Computed values

| Crystal | Space group | System | Theory | Remark | Result |
|---|---|---|---|---|---|
| AgMg2InSe4 | I-42m | valence-band holes | HSE06+SOC | - | (S²σ/τ)_max at room temperature subject to abs(S) ≥ 100 μV/K 10 ×10¹⁰ W/(m K² s) |
| ordered Hg0.25Cd0.75S | Pmn21 | valence-band holes | HSE06+SOC | - | maximum PF/τ at room temperature 10 ×10¹⁰ W/(m K² s); maximum PF/τ at 600 K 30 ×10¹⁰ W/(m K² s); maximum PF/τ at 900 K 50 ×10¹⁰ W/(m K² s) |
| C2H2BrN3Zn | P21/c | conduction electrons | r2SCAN+SOC | - | maximum PF/τ at room temperature 9.1 ×10¹⁰ W/(m K² s); maximum PF/τ at 600 K 10 ×10¹⁰ W/(m K² s) |
| RbZn(HSeO3)2Br | P2/c | conduction electrons | HSE06+SOC | - | maximum PF/τ at room temperature 4.3 ×10¹⁰ W/(m K² s); maximum PF/τ at 600 K 12 ×10¹⁰ W/(m K² s); maximum PF/τ at 900 K 18 ×10¹⁰ W/(m K² s) |
| LaPO4 | P21/c | valence-band holes | r2SCAN+SOC | - | maximum PF/τ at room temperature 7.3 ×10¹⁰ W/(m K² s); maximum PF/τ at 600 K 11 ×10¹⁰ W/(m K² s); maximum PF/τ at 900 K 12 ×10¹⁰ W/(m K² s) |
| Dy2O2(CN2) | P-3m1 | conduction electrons | r2SCAN+SOC | - | maximum PF/τ at room temperature 7.0 ×10¹⁰ W/(m K² s); maximum PF/τ at 600 K 21 ×10¹⁰ W/(m K² s); maximum PF/τ at 900 K 35 ×10¹⁰ W/(m K² s) |
| ErSeI | Pmmn | conduction electrons | r2SCAN+SOC | - | (S²σ/τ)_max at room temperature subject to abs(S) ≥ 100 μV/K 18 ×10¹⁰ W/(m K² s) |
| Ca3Al2Si2 | Immm | electrons | r2SCAN+SOC | The undoped crystal's own electrons and holes change the coefficient by 10 μV/K or more up to 10²¹ per cm³ at 300 K, up to 10²¹ at 600 K and up to 10²¹ at 900 K, and the second set's often at heavier doping and lower temperature too. Those values, of which some even have their sign reversed, hang on the overlap, and on giving electrons and holes the same relaxation time. r2SCAN can close a real gap. HSE06 gives these bands no gap | maximum PF/τ at 900 K 0.27 ×10¹⁰ W/(m K² s) |
| ordered Mg0.25Hg0.75Te | I-42m | valence-band holes | HSE06+SOC | - | (S²σ/τ)_max at T = 900 K subject to abs(S) ≥ 100 μV/K 29 ×10¹⁰ W/(m K² s) |
| N2H9InP2O8 | Fdd2 | valence-band holes | HSE06+SOC | The holes are so heavy that they may hop rather than move in bands, which the calculation assumes | maximum PF/τ at room temperature 7.5 ×10¹⁰ W/(m K² s); maximum PF/τ at 600 K 7.9 ×10¹⁰ W/(m K² s) |
| Ca6GaN5 | P63/mcm | valence-band holes | r2SCAN+SOC | The undoped crystal's own electrons and holes change the coefficient by 10 μV/K or more up to 10¹⁹ per cm³ at 900 K, and the second set's often at heavier doping and lower temperature too. Those values, of which some even have their sign reversed, hang on the gap, and on giving electrons and holes the same relaxation time. r2SCAN usually makes a gap too narrow | maximum PF/τ at 900 K 11 ×10¹⁰ W/(m K² s) |
| TlDySe2 | R-3m | valence-band holes | HSE06 | - | maximum PF/τ at room temperature 2.4 ×10¹⁰ W/(m K² s); maximum PF/τ at 600 K 6.5 ×10¹⁰ W/(m K² s); maximum PF/τ at 900 K 12 ×10¹⁰ W/(m K² s) |